{"compound": "Y₂SnSe", "space_group": "R3̄m, #166", "method": "r²SCAN+rVV10", "N_4d(EF) of Y in states/(eV·Y atom)": 0.29, "N_5s(EF) of Sn in states/(eV·Sn atom)": 0.001, "N_5p(EF) of Sn in states/(eV·Sn atom)": 0.32, "N_4p(EF) of Se in states/(eV·Se atom)": 0.049}
{"compound": "ordered HfGa₀.₅Al₂.₅", "space_group": "Pbam, #55", "method": "r²SCAN", "N_5d(EF) of Hf in states/(eV·Hf atom)": 0.70, "N_4s(EF) of Ga in states/(eV·Ga atom)": 0.084, "N_4p(EF) of Ga in states/(eV·Ga atom)": 0.19, "N_3p(EF) of Al in states/(eV·Al atom)": 0.19}
{"compound": "NiSiAsO", "space_group": "P4/nmm, #129", "method": "r²SCAN", "N_3d(EF) of Ni in states/(eV·Ni atom)": 0.95, "N_3p(EF) of Si in states/(eV·Si atom)": 0.13, "N_4s(EF) of As in states/(eV·As atom)": 0.012, "N_4p(EF) of As in states/(eV·As atom)": 0.68, "N_2p(EF) of O in states/(eV·O atom)": 0.048}
{"compound": "CaAu2In2", "space_group": "P21/m", "method": "r²SCAN", "N_3d(EF) of Ca in states/(eV·Ca atom)": 0.26, "N_5d(EF) of Au in states/(eV·Au atom)": 0.065, "N_5s(EF) of In in states/(eV·In atom)": 0.062, "N_5p(EF) of In in states/(eV·In atom)": 0.37}
{"compound": "Ba3SrRh2O9", "space_group": "P-3m1", "method": "r²SCAN", "N_5d(EF) of Ba in states/(eV·Ba atom)": 0.041, "N_4d(EF) of Sr in states/(eV·Sr atom)": 0.030, "N_4d(EF) of Rh in states/(eV·Rh atom)": 0.78, "N_2p(EF) of O in states/(eV·O atom)": 0.17}
{"compound": "LaY3Ga2", "space_group": "Pmc21", "method": "r²SCAN", "N_5d(EF) of La in states/(eV·La atom)": 0.62, "N_4f(EF) of La in states/(eV·La atom)": 0.072, "N_4d(EF) of Y in states/(eV·Y atom)": 0.67, "N_4s(EF) of Ga in states/(eV·Ga atom)": 0.013, "N_4p(EF) of Ga in states/(eV·Ga atom)": 0.24}
{"compound": "Y₂ScSe₃", "space_group": "Immm, #71", "method": "r²SCAN", "N_4d(EF) of Y in states/(eV·Y atom)": 0.78, "N_3d(EF) of Sc in states/(eV·Sc atom)": 1.17, "N_4p(EF) of Se in states/(eV·Se atom)": 0.073}
{"compound": "Ta₂Co₃Ga", "space_group": "P6₃/mmc, #194", "method": "r²SCAN", "N_5d(EF) of Ta in states/(eV·Ta atom)": 0.85, "N_3d(EF) of Co in states/(eV·Co atom)": 0.64, "N_4s(EF) of Ga in states/(eV·Ga atom)": 0.012, "N_4p(EF) of Ga in states/(eV·Ga atom)": 0.26}
{"compound": "Ca₄GeP", "space_group": "P4/mmm, #123", "method": "r²SCAN", "N_3d(EF) of Ca in states/(eV·Ca atom)": 0.51, "N_4s(EF) of Ge in states/(eV·Ge atom)": 0.009, "N_4p(EF) of Ge in states/(eV·Ge atom)": 0.070, "N_3p(EF) of P in states/(eV·P atom)": 0.032}
{"compound": "WRh₄Zn₃", "space_group": "P4/mmm, #123", "method": "r²SCAN", "N_5d(EF) of W in states/(eV·W atom)": 0.63, "N_4d(EF) of Rh in states/(eV·Rh atom)": 0.30, "N_3d(EF) of Zn in states/(eV·Zn atom)": 0.007}
{"compound": "SrIrPdGaSn", "space_group": "P4/nmm", "method": "r²SCAN", "N_5p(EF) of Sn in states/(eV·Sn atom)": 0.61}
{"compound": "HfNb3Ga2C2", "space_group": "P3m1", "method": "r²SCAN", "N_5d(EF) of Hf in states/(eV·Hf atom)": 0.48, "N_4d(EF) of Nb in states/(eV·Nb atom)": 0.61, "N_4s(EF) of Ga in states/(eV·Ga atom)": 0.008, "N_4p(EF) of Ga in states/(eV·Ga atom)": 0.16, "N_2p(EF) of C in states/(eV·C atom)": 0.059}
{"compound": "LuCu4Al", "space_group": "Cmmm", "method": "r²SCAN", "N_5d(EF) of Lu in states/(eV·Lu atom)": 0.82, "N_4f(EF) of Lu in states/(eV·Lu atom)": 0.002, "N_3d(EF) of Cu in states/(eV·Cu atom)": 0.12, "N_3p(EF) of Al in states/(eV·Al atom)": 0.58}
{"compound": "Ba₂In₇Si", "space_group": "P4̄m2, #115", "method": "r²SCAN", "N_5d(EF) of Ba in states/(eV·Ba atom)": 0.17, "N_5s(EF) of In in states/(eV·In atom)": 0.037, "N_5p(EF) of In in states/(eV·In atom)": 0.18, "N_3p(EF) of Si in states/(eV·Si atom)": 0.33}
{"compound": "LaPt₆B₂", "space_group": "P6/mmm, #191", "method": "r²SCAN", "N_5d(EF) of La in states/(eV·La atom)": 0.29, "N_4f(EF) of La in states/(eV·La atom)": 0.030, "N_5d(EF) of Pt in states/(eV·Pt atom)": 0.23, "N_2p(EF) of B in states/(eV·B atom)": 0.18}
{"compound": "PrCoC2", "space_group": "Cc", "method": "r²SCAN", "N_5d(EF) of Pr in states/(eV·Pr atom)": 0.13, "N_3d(EF) of Co in states/(eV·Co atom)": 0.35, "N_2p(EF) of C in states/(eV·C atom)": 0.057}
{"compound": "SrYb₂(PO₄)₂·2H₂O", "space_group": "C2/m, #12", "method": "r²SCAN", "N_4d(EF) of Sr in states/(eV·Sr atom)": 0.004, "N_5d(EF) of Yb in states/(eV·Yb atom)": 0.006, "N_4f(EF) of Yb in states/(eV·Yb atom)": 1.58, "N_1s(EF) of H in states/(eV·H atom)": 0.001, "N_3p(EF) of P in states/(eV·P atom)": 0.001, "N_2p(EF) of O in states/(eV·O atom)": 0.002}
{"compound": "ordered Mg₀.₂₅Zn₀.₇₅", "space_group": "Pmmn, #59", "method": "r²SCAN", "N_3d(EF) of Zn in states/(eV·Zn atom)": 0.005}
{"compound": "IrAu₅Zn₆", "space_group": "C2/m, #12", "method": "r²SCAN", "N_5d(EF) of Ir in states/(eV·Ir atom)": 0.54, "N_5d(EF) of Au in states/(eV·Au atom)": 0.065, "N_3d(EF) of Zn in states/(eV·Zn atom)": 0.007}
{"compound": "La₆GeSe₄", "space_group": "Cmcm, #63", "method": "r²SCAN+rVV10", "N_5d(EF) of La in states/(eV·La atom)": 0.79, "N_4f(EF) of La in states/(eV·La atom)": 0.12, "N_4s(EF) of Ge in states/(eV·Ge atom)": 0.008, "N_4p(EF) of Ge in states/(eV·Ge atom)": 0.098, "N_4p(EF) of Se in states/(eV·Se atom)": 0.053}
{"compound": "ordered RhIn₀.₂Ga₀.₈", "space_group": "P4/mmm, #123", "method": "r²SCAN", "N_4d(EF) of Rh in states/(eV·Rh atom)": 0.33, "N_5s(EF) of In in states/(eV·In atom)": 0.025, "N_5p(EF) of In in states/(eV·In atom)": 0.16, "N_4s(EF) of Ga in states/(eV·Ga atom)": 0.042, "N_4p(EF) of Ga in states/(eV·Ga atom)": 0.12}
{"compound": "SrPt₃Si", "space_group": "C2/m, #12", "method": "r²SCAN", "N_4d(EF) of Sr in states/(eV·Sr atom)": 0.22, "N_5d(EF) of Pt in states/(eV·Pt atom)": 0.30, "N_3p(EF) of Si in states/(eV·Si atom)": 0.36}
{"compound": "Ca₂Rh₅InGa₂", "space_group": "P4/mbm, #127", "method": "r²SCAN", "N_3d(EF) of Ca in states/(eV·Ca atom)": 0.16, "N_4d(EF) of Rh in states/(eV·Rh atom)": 0.43, "N_5s(EF) of In in states/(eV·In atom)": 0.015, "N_5p(EF) of In in states/(eV·In atom)": 0.34, "N_4s(EF) of Ga in states/(eV·Ga atom)": 0.017, "N_4p(EF) of Ga in states/(eV·Ga atom)": 0.28}
{"compound": "KAg₂SbBr₈", "space_group": "P1̄, #2", "method": "r²SCAN+rVV10", "N_4d(EF) of Ag in states/(eV·Ag atom)": 0.27, "N_5s(EF) of Sb in states/(eV·Sb atom)": 0.40, "N_5p(EF) of Sb in states/(eV·Sb atom)": 0.035, "N_4p(EF) of Br in states/(eV·Br atom)": 0.35}
{"compound": "ScPtAg₂", "space_group": "I4/mmm, #139", "method": "r²SCAN", "N_3d(EF) of Sc in states/(eV·Sc atom)": 0.46, "N_5d(EF) of Pt in states/(eV·Pt atom)": 0.11, "N_4d(EF) of Ag in states/(eV·Ag atom)": 0.059}
{"compound": "MnRh₄Ga₅", "space_group": "P4/mmm, #123", "method": "r²SCAN", "N_3d(EF) of Mn in states/(eV·Mn atom)": 0.46, "N_4d(EF) of Rh in states/(eV·Rh atom)": 0.34, "N_4s(EF) of Ga in states/(eV·Ga atom)": 0.049, "N_4p(EF) of Ga in states/(eV·Ga atom)": 0.13}
{"compound": "Sc₂Rh₅AuB₂", "space_group": "P4/mbm, #127", "method": "r²SCAN", "N_3d(EF) of Sc in states/(eV·Sc atom)": 0.32, "N_4d(EF) of Rh in states/(eV·Rh atom)": 0.53, "N_5d(EF) of Au in states/(eV·Au atom)": 0.19, "N_2p(EF) of B in states/(eV·B atom)": 0.22}
{"compound": "V2CrCo3", "space_group": "Cmmm", "method": "r²SCAN", "N_3d(EF) of V in states/(eV·V atom)": 1.56, "N_3d(EF) of Cr in states/(eV·Cr atom)": 0.77, "N_3d(EF) of Co in states/(eV·Co atom)": 0.34}
{"compound": "BaSr₅Au₆", "space_group": "Cmmm, #65", "method": "r²SCAN", "N_5d(EF) of Ba in states/(eV·Ba atom)": 1.02, "N_4d(EF) of Sr in states/(eV·Sr atom)": 0.79, "N_5d(EF) of Au in states/(eV·Au atom)": 0.049}
{"compound": "Mg₂AgGa₂Al₂", "space_group": "C2/m, #12", "method": "r²SCAN", "N_4d(EF) of Ag in states/(eV·Ag atom)": 0.038, "N_4s(EF) of Ga in states/(eV·Ga atom)": 0.074, "N_4p(EF) of Ga in states/(eV·Ga atom)": 0.32, "N_3p(EF) of Al in states/(eV·Al atom)": 0.29}
{"compound": "Ca₈Si₁₁", "space_group": "Imm2, #44", "method": "r²SCAN", "N_3d(EF) of Ca in states/(eV·Ca atom)": 0.43, "N_3p(EF) of Si in states/(eV·Si atom)": 0.26}
{"compound": "V5MoCr6", "space_group": "Cmmm", "method": "r²SCAN", "N_3d(EF) of V in states/(eV·V atom)": 0.93, "N_4d(EF) of Mo in states/(eV·Mo atom)": 0.42, "N_3d(EF) of Cr in states/(eV·Cr atom)": 0.60}